Simulation summary

Ta(NH3)3F5 (space group P21/c) by DFT-HSE06 → computed minimum direct energy gap 6.77 eV, computed band gap including spin-orbit coupling 6.70 eV, computed min. direct gap (incl. SOC) 6.74 eV
FeSn(PO$_4$)$_2$ (space group No. 11) by r2SCAN+U → m$_e$* along b 0.43 mₑ, m$_e$* (15° from [001]) 0.75 mₑ, conduction-band effective mass 15° off the bc-plane normal 0.84 mₑ
KCu$_2$AsS$_4$ (space group No. 152) by DFT-HSE06 → magnetic moment 0.0 Bohr magnetons per atom
Fr$_3$Lu(PO$_4$)$_2$ (space group No. 164), chlorine replacing oxygen, site 2d at 1/3 2/3 0.87, in the growth that favours it most by r2SCAN with HSE06 band edges → formation energy with the Fermi level at midgap 1.86 eV
CdAlAsSe (space group No. 160), aluminum vacancy by r2SCAN+rVV10 with HSE06 band edges (remark: further charges may be stable) → charge-state transition level (1+/0) referenced to the VBM 0.89 eV, charge-state transition level (1+/0) under the CBM 1.12 eV, charge-state transition level (2−/3−) referenced to the VBM 1.66 eV, charge-state transition level (2−/3−) under the CBM 0.35 eV
SrSI (space group No. 12) by r2SCAN+rVV10 → density of states effective mass of holes 4.0 mₑ, 300 K effective density of valence-band states N$_V$ 2e+20 cm^-3, energy offset between the first and second valence bands 0.07 eV
C$_{10}$H$_6$Te$_2$ (space group No. 2) by HSE06+D3 → computed minimum direct band gap 2.894 eV, harmonic mean of the directional hole effective masses 2.081 mₑ
indium monosulfide (space group No. 139), interstitial iron atom by the study of a defect (r2SCAN, against HSE06's band edges) → E$_f$(defect) at E$_F$ = (E$_V$ + E$_C$)/2 for the most favorable chemical potentials 0.62 eV, ΔE$_f$ of the interstitial (E$_F$ at mid-gap, μ of the pure element) 0.62 eV
TiWS$_2$Te$_2$ (space group No. 187), -2% uniaxial strain along [11-20] by optB88-vdW → V/N 22 Å³/atom
BaAg2AuIn (space group Imm2) by DFT-r2SCAN → In 5s electron count per atom (filled states) 1.6, E$_F$-referenced center of mass of the occupied In 5s partial DOS -5.25 eV, In 5p electron count per atom (filled states) 2.5, E$_F$-referenced center of mass of the occupied In 5p partial DOS -2.55 eV
Rb$_2$Co$_2$PtS$_4$ (space group No. 69) by DFT-r2SCAN → energy above the hull (EAH) 46 meV per atom, cohesion energy 3.96 eV/atom, mass density 4.85 g/cm³, ΔE$_f$ with SOC -0.796 eV/atom
lanthanum yttrium oxide (space group No. 74), holes by HSE06+SOC → Seebeck coefficient (1e+18 cm⁻³ doping, 300 K) 544 μV K⁻¹, Seebeck coefficient (1e+19 cm⁻³ doping, 300 K) 348 μV K⁻¹, Seebeck coefficient (1e+20 cm⁻³ doping, 300 K) 169 μV K⁻¹, Seebeck coefficient (1e+21 cm⁻³ doping, 300 K) 87 μV K⁻¹
ScCu2Zn9 (space group I41/amd) by DFT-r2SCAN → average net Bader charge per Sc atom 1.57 e, average net Bader charge per Cu atom -0.35 e, average net Bader charge per Zn atom -0.10 e
Sc$_2$Ni$_3$ (space group No. 64) by DFT-r2SCAN (remark: metallic, and in good metals electrons carry most of the heat) → bulk/shear modulus ratio 3.54, longitudinal wave speed c$_L$ 5.49 km/s, v$_t$ 2.49 km/s, mean sound velocity v$_m$ 2.80 km/s, Debye temperature (Θ$_D$) 339 K, glass limit of κ$_{lat}$ 0.96 W/(m·K)
Li$_2$AgRhF$_8$ (space group No. 65) by DFT-r2SCAN → m$_e$* 37.00 mₑ
MgAgAlSe$_3$ (space group No. 8) by DFT-r2SCAN → harmonic mean of the directional hole effective masses 0.963 mₑ, VRH shear modulus G 16.91 GPa, E$_{Hill}$ 46.00 GPa, polycrystalline Poisson's ratio ν (Hill average) 0.360, longitudinal wave velocity of the polycrystalline aggregate 4.217 km/s
Rb$_2$HgTe (space group No. 225) by r2SCAN+rVV10 → modulus of elasticity in shear 9.8 GPa, tensile modulus 24.7 GPa, Poisson coefficient 0.26, mass density 5.39 g/cm³, bulk modulus (K) 17.1 GPa, universal anisotropic index 0.78
TiV$_3$O$_9$ (space group No. 9) by r2SCAN+U → V/N 15 Å³/atom
Cu$_2$SiS$_3$ (space group No. 36), sulfur self-interstitial by DFT-HSE06 (remark: further charges may be stable) → charge-state transition level (0/2−) referenced to the VBM 1.70 eV, charge-state transition level (0/2−) under the CBM 0.76 eV
Ag$_4$ZnIn (space group No. 12) by DFT-r2SCAN → B$_0$ 93 GPa
Cs$_4$IrRhBr$_{10}$ (space group No. 139) by DFT-r2SCAN → N(E) within ~0.4 eV of E$_F$ 0.610 states/eV per atom, near-E$_F$ spin polarization -15.94 %, largest on-site spin moment 0.271 μ_B
Ti$_2$PS$_2$ (space group No. 166) by r2SCAN+rVV10 → real part of the dielectric function at 633 nm 4.6, imaginary relative permittivity (2nk) at 633 nm 10
erniggliite (Tl$_2$SnAs$_2$S$_6$), (10$\bar{1}$1)-oriented surface, S-terminated, with Tl beneath, from the bulk band edges by DFT-HSE06 → surface electron affinity 4.5 eV
ordered In$_{0.75}$Ga$_{0.25}$As$_{0.5}$P$_{0.5}$ (space group No. 25) by rev-vdW-DF2 → computed energy band gap 0.0 eV